First-principles data

Calculations on V migration by the interstitial mechanism in TiO2 (I41/amd) (anatase, charge +5) with DFT-HSE06 yield an E_mig for 3D diffusion of 1.85 eV. With DFT-HSE06, we obtain for O diffusion via vacancies in bixbyite scandium sesquioxide (doubly positive) (remark: not checked against measurements) an E_m (third-shortest jump, 2.84 Å) of 0.67 eV. Calculations on La diffusion via vacancies in rhombohedral perovskite lanthanum gallium oxide (ion charge: 3, path: the easiest) with r2SCAN on a learned potential's paths yield an E_mig of 3.57 eV. With RPA+ on r2SCAN's orbitals, we obtain for O-vacancy-assisted migration of O-site S in zinc monoxide (doubly positive) (remark: this method missed its lab check) a migration energy barrier E_m within the (0 0 1) plane of 1.61 eV.